Simulation summary

Q: What does DFT (r2SCAN) give for V2FePt [P4/mmm]?
A: The EFG Vzz (V) is 1.04 ×10²¹ V/m², the electric field gradient asymmetry η at the vanadium nucleus is 0.00, the magnitude of e²qQ/h at the V site is 1.31 MHz, the position of the highest-frequency peak in the vanadium NQR spectrum is 0.280 MHz, the EFG Vzz (Fe) is 1.21 ×10²¹ V/m² and the electric field gradient asymmetry η at the iron nucleus is 0.00.

Q: What does hybrid DFT (HSE06) give for KGa3Al2SnP6 [P63mc]?
A: The calculated bandgap energy is 0.86 eV.

Task: estimate the r²SCAN+rVV10 with HSE06 band edges result for Hg on the Li site (Hg_{Li}) in HgLiCsTe₂ [No. 119] (under the most favorable growth conditions for the defect) (remark: further charges may be stable).
Answer: E_f(q = +1, EF = E_VBM) -0.55 eV and E_f(q = -1, EF = E_VBM) 2.77 eV

Q: What does DFT (r2SCAN) give for Cu8Al [I4/mmm]?
A: The volume per atom is 11.7 Å³ per atom.

Q: What does DFT (r2SCAN) give for Ni₃Co [No. 47]?
A: The volume scaling exponent of the magnetic moment is 0.57.

Q: What does DFT (PBEsol) give for ordered GaSe₀.₇₅S₁.₂₅ [No. 1] (+1.2% biaxial strain parallel to (001))?
A: The calculated minimum direct energy gap is 0.936 eV.

Q: What does DFT (r2SCAN) give for LiGeBO4 [I-4] (remark: signs depend on the cell's orientation)?
A: The second-order non-linear optical coefficient d31 is 1.35 pm/V and the second-order non-linear optical coefficient d14 is -1.27 pm/V.

Q: What does DFT (r2SCAN) give for the As–S complex (As_{N}–S_{N}) in GaN?
A: The E(+/2+) - E_VBM is -0.20 eV.

Q: What does DFT (r2SCAN) give for ThRuHg [Cmcm]?
A: The real part of the dielectric function at 633 nm is -0.70 and the ε2 at 633 nm is 20.

Task: estimate the r²SCAN+rVV10 with HSE06 band edges result for an Al substitutional on Mg (Al_{Mg}) in MgSr₂Sb₂ [No. 36] (under the most favorable growth conditions for the defect).
Answer: E_f(q = +1, EF = E_VBM) -0.43 eV, E_f(q = 0, EF = E_VBM) 0.91 eV and E_f(q = -1, EF = E_VBM) 2.68 eV

Q: What does r²SCAN+rVV10 give for P63/mmc MnTe(0001) on P-3m1 Nd2O2Se(0001)?
A: The interface separation energy is 0.279 J m-2, the shortest nearest-neighbour distance across the interface is 3.60 Å and the dipole potential step across the interface is 0.0400 eV.

Task: estimate the DFT (r2SCAN) result for Sn₂Zn₂Au₄Ca₃ [No. 164].
Answer: enthalpy of formation -0.56 eV atom⁻¹